| Crystal | Space group | System | observed | Theory | Computed LDA band gap [eV] |
|---|---|---|---|---|---|
| Rb3Sc2CrO6 | C2/m | compare: mixture | - | LDA | 1.02 |
| Ti7N8 | Fm-3m | compare: mixture | - | LDA | 0.00 |
| hexagonal TaB2 | - | compare: elements | band gap = 0 eV (metallic, no gap) | LDA | 0.00 |